DFT results

orthorhombic sodium cadmium vanadium oxide (NaCdVO$_{4}$) (No. 63), (110) surface, half a plane of Cd termination above O
functional: r2SCAN
surface relaxation Δz of the outer Cd atoms (relative to the slab center, outward positive): -0.95 angstrom

orthorhombic intermetallic Au$_{2}$InSn (010) (No. 59), half a plane of InSn termination above 2 Au
functional: r2SCAN
surface relaxation Δz of the outer In atoms (relative to the slab center, outward positive): -0.28 angstrom
surface relaxation Δz of the outer Sn atoms (relative to the slab center, outward positive): 0.14 angstrom

SnBi3 (R-3m), (11-20) surface, ending in half a plane of SnBi over 2 Bi
functional: r2SCAN+rVV10
surface relaxation Δz of the outer Sn atoms (relative to the slab center, outward positive): -0.87 angstrom
surface relaxation Δz of the outer Bi atoms (relative to the slab center, outward positive): -0.09 angstrom

beta-Bi$_{2}$Ti$_{4}$O$_{11}$ (110), Bi termination above O
functional: r2SCAN
surface relaxation Δz of the outer Bi atoms (relative to the slab center, outward positive): -0.30 angstrom

monoclinic Cs$_{2}$Ge$_{2}$Se$_{5}$ (010) (No. 15), Se termination above 2 Se
functional: r2SCAN+rVV10
surface relaxation Δz of the outer Se atoms (relative to the slab center, outward positive): 0.03 angstrom

Y2AgAuS4 (P-6m2), (0001) surface, ending in half a plane of Ag over S
functional: r2SCAN+rVV10
surface relaxation Δz of the outer Ag atoms (relative to the slab center, outward positive): -1.48 angstrom

alpha-Na$_{2}$UO$_{4}$ (010), NaO termination above O
functional: r2SCAN
surface relaxation Δz of the outer O atoms (relative to the slab center, outward positive): -0.10 angstrom
surface relaxation Δz of the outer Na atoms (relative to the slab center, outward positive): -0.24 angstrom

monoclinic Ga$_{2}$AlAsTe$_{3}$ (010) (No. 8), Ga$_{2}$AlAsTe$_{3}$ termination above Ga$_{2}$AlAsTe$_{3}$
functional: r2SCAN+rVV10
surface relaxation Δz of the outer As atoms (relative to the slab center, outward positive): 0.10 angstrom
surface relaxation Δz of the outer Ga atoms (relative to the slab center, outward positive): -0.46 angstrom
surface relaxation Δz of the outer Al atoms (relative to the slab center, outward positive): -0.54 angstrom

orthorhombic indium tungsten oxide (InWO$_{4}$) (No. 65), (331) surface, O termination above InWO$_{2}$
functional: r2SCAN+U
surface relaxation Δz of the outer O atoms (relative to the slab center, outward positive): 0.29 angstrom

orthorhombic intermetallic LaMg$_{5}$Ir$_{2}$ (100) (No. 71), LaMg$_{5}$Ir$_{2}$ termination above LaMg$_{5}$Ir$_{2}$
functional: r2SCAN
surface relaxation Δz of the outer La atoms (relative to the slab center, outward positive): -0.36 angstrom
surface relaxation Δz of the outer Ir atoms (relative to the slab center, outward positive): -0.20 angstrom

orthorhombic magnesium mercury selenide (MgHg$_{2}$Se$_{3}$) (No. 44), (010) surface, HgSe termination above MgSe
functional: r2SCAN+rVV10
surface relaxation Δz of the outer Se atoms (relative to the slab center, outward positive): 0.19 angstrom
surface relaxation Δz of the outer Hg atoms (relative to the slab center, outward positive): -0.60 angstrom

monoclinic zinc gold fluoride (ZnAu$_{2}$F$_{8}$) (No. 14), (011) surface, F termination above F, Au, F and F
functional: r2SCAN
surface relaxation Δz of the outer F atoms (relative to the slab center, outward positive): -0.25 angstrom